Computed values

| formula | symmetry | method | largest static d for like polarisations [pm/V] | powder-averaged static d [pm/V] |
|---|---|---|---|---|
| orthorhombic Li$_{2}$CaTiO$_{4}$ | Pnma | the static χ⁽²⁾, static, by perturbation theory | 0.00 | 0.00 |